DFT results

We ran DFT-r2SCAN on tetragonal Mg2ZnIn (P4/mmm, #123) and found that its quadrupole coupling size (Zn) is 1.94 MHz, its highest NQR line (Zn) is 0.582 MHz, its field gradient Vzz (In) is -4.38 ×10²¹ V/m², its field gradient's asymmetry (In) is 0.00, its quadrupole coupling size (In) is 81.7 MHz and its highest NQR line (In) is 13.6 MHz.